| Crystal | Symmetry | Case | Functional | Remark | Result |
|---|---|---|---|---|---|
| Ag2RhCl6 | R-3 | - | HSE06 hybrid DFT | - | theoretical single-spin-channel band gap 3.15 eV |
| La3MoN5 | I4/mcm | - | r²SCAN with spin–orbit coupling | The undoped crystal's own electrons and holes change the coefficient by 10 μV/K or more up to 10¹⁹ per cm³ at 900 K, and the second set's often at heavier doping and lower temperature too. Those values hang on the gap, and on giving electrons and holes the same relaxation time. r2SCAN usually makes a gap too narrow. HSE06 gives these bands a gap of 1.48 eV | intrinsic carrier concentration at 600 K 2.7e+16 per cm³; intrinsic carrier concentration at 900 K 1.2e+18 per cm³ |
| Na3PbTi2(CN2)6 | R3 | double counting: fixed, bands: r2scan, kelvin: 600 | r²SCAN+DMFT at 600 K with a fixed double counting | - | minimum of the magnetic-ion character at the VBM and at the CBM (DMFT, 0 if gapless or if the gap is set by a wide band) 0.00 % |
| Na2HfF6 | P-31m | - | r2SCAN meta-GGA | doubtful: two programs disagree under PBEsol | hole effective mass (harmonic mean over directions) 2.699 m0 |
| TiMoC2 | R-3m | - | r2SCAN meta-GGA | - | shear modulus G 219 GPa; E-modulus 531 GPa |
| Ti3RePd10Cu2 | Pmmm | - | BEEF-vdW | - | theoretical bandgap energy 0.00 eV |
| HfGe2O6 | C2/c | H in an interstitial position | DD-RSH-CAM | - | (+1/-1) level relative to the valence band maximum 6.18 eV; (+1/-1) level's depth below the conduction band minimum 1.96 eV |
| Al4TiO8 | C2/m | antisite Ti on the Al sublattice, site 4i at 0.24 0 0.63 | DD-RSH-CAM | further charges may be stable | (+1/0) level relative to the valence band maximum 4.56 eV; (+1/0) level's depth below the conduction band minimum 1.62 eV |
| NbMoAl6 | P4/mmm | -4.5% uniaxial strain along [001] | r2SCAN meta-GGA | - | D(E) averaged from about 0.2 eV below to about 0.2 eV above EF 0.423 states/eV per atom; energy relative to the unstrained structure 25.03 meV per atom; applied uniaxial stress (σ > 0 for tension) -12.06 GPa |
| Sr3(AsO4)2 | R-3m | - | r²SCAN+rVV10, harmonic | - | lowest zone-center optical phonon frequency from r2SCAN (imaginary modes shown as negative) 16 cm^-1; highest optical phonon frequency at the Gamma point calculated with r2SCAN without LO/TO splitting 879 cm^-1; DFT (r2SCAN) frequency of the lowest-lying period-doubling lattice mode (imaginary taken as negative) -39 cm^-1; most negative vibrational frequency with the r2SCAN meta-GGA (0 if all frequencies are real) -39 cm^-1; maximum phonon wavenumber at the r2SCAN level 938 cm^-1 |
| TlGaI4 | P21/c | - | r²SCAN+rVV10 | - | phonon cutoff frequency 231 cm^-1; ωLO,max at Γ 231 cm^-1; phonon band centre 83 cm^-1; TD derived from the average phonon frequency 160 K; width of the largest phonon bandgap 70 cm^-1; vibrational energy at 0 K 15.5 meV per atom |
| NiRhIr | I4mm | - | r2SCAN meta-GGA | - | unscreened Drude plasma energy 7.60 eV; smallest eigenvalue of the unscreened plasma frequency tensor 7.45 eV; lowest plasmon energy 23.72 eV; localized surface plasmon resonance quality factor −ε1/ε2 at 633 nm 0.91; absorptance averaged over the solar spectrum in the opaque limit 20 %; visible light transmission (VLT) through a 10 nm film 11 % |
| Zr3Fe4Ge4 | Immm | - | r2SCAN meta-GGA | - | formation energy -0.48 eV per atom |
| HfO2 | Pca21 | Si dopant on a Hf site neighboring a Ti dopant on a Hf site | HSE06 hybrid DFT | Si_Hf–Ti_Hf(-4) may not be converged; shallow levels aren't counted | minimum stable charge -4 e |
| Ba3Hf2Se7 | I4/mmm | electron carriers | r²SCAN with spin–orbit coupling | The undoped crystal's own electrons and holes change the coefficient by 10 μV/K or more up to 10¹⁸ per cm³ at 600 K and up to 10¹⁹ at 900 K, and the second set's often at heavier doping and lower temperature too. Those values hang on the gap, and on giving electrons and holes the same relaxation time. r2SCAN usually makes a gap too narrow. HSE06 gives these bands a gap of 0.94 eV | 600 K Seebeck coefficient when doped to 1e+18 carriers per cubic centimeter -483 uV/K; 600 K Seebeck coefficient when doped to 1e+19 carriers per cubic centimeter -299 uV/K; 600 K Seebeck coefficient when doped to 1e+20 carriers per cubic centimeter -119 uV/K |
| Nb3WMo2 | Cm | - | PET-OMat-S (machine-learned potential) | - | average volume per atom 17.0 Å3/atom |